{"compound": "CuZnAuF6", "space_group": "C2/c", "method": "r2SCAN meta-GGA", "elastic constant (C46) [GPa]": 6.5}
{"compound": "Na2AlO4H4Cl", "space_group": "P4/nmm", "method": "r2SCAN meta-GGA", "elastic constant (C11) [GPa]": 54.2, "elastic constant (C12) [GPa]": 23.0, "elastic constant (C13) [GPa]": 26.9, "elastic constant (C33) [GPa]": 54.5, "elastic constant (C44) [GPa]": 26.2, "elastic constant (C66) [GPa]": 17.1}
{"compound": "SnV4O12 (tin vanadium oxide)", "space_group": "C2", "method": "r2SCAN meta-GGA", "elastic constant (C46) [GPa]": 0.6}
{"compound": "PtCrTe4", "space_group": "P2/m", "method": "r2SCAN+rVV10", "elastic constant (C44) [GPa]": 27.4, "elastic constant (C55) [GPa]": 20.0, "elastic constant (C66) [GPa]": 16.3, "elastic constant (C15) [GPa]": 0.7, "elastic constant (C25) [GPa]": 10.7, "elastic constant (C35) [GPa]": -8.7}
{"compound": "Ca2Ru3B5 (calcium ruthenium boride)", "space_group": "C2", "method": "r2SCAN meta-GGA", "elastic constant (C44) [GPa]": 119, "elastic constant (C55) [GPa]": 25.2, "elastic constant (C66) [GPa]": 36.4, "elastic constant (C15) [GPa]": -13.5, "elastic constant (C25) [GPa]": -11.4, "elastic constant (C35) [GPa]": -19.2}
{"compound": "Ca-Zn-Ga compound CaZn6Ga6", "space_group": "Immm", "method": "r2SCAN meta-GGA", "elastic constant (C44) [GPa]": 24.4, "elastic constant (C55) [GPa]": 13.2, "elastic constant (C66) [GPa]": 13.2}
{"compound": "La-Ir-In-Sn compound La3IrIn3Sn2", "space_group": "P-62m", "method": "r2SCAN meta-GGA", "elastic constant (C11) [GPa]": 114, "elastic constant (C12) [GPa]": 41.4, "elastic constant (C13) [GPa]": 46.5, "elastic constant (C33) [GPa]": 130, "elastic constant (C44) [GPa]": 56.6}
{"compound": "Mo2Ga2C", "space_group": "P63/mmc", "method": "r2SCAN meta-GGA", "elastic constant (C11) [GPa]": 264, "elastic constant (C12) [GPa]": 76.8, "elastic constant (C13) [GPa]": 118, "elastic constant (C33) [GPa]": 379, "elastic constant (C44) [GPa]": 90.9}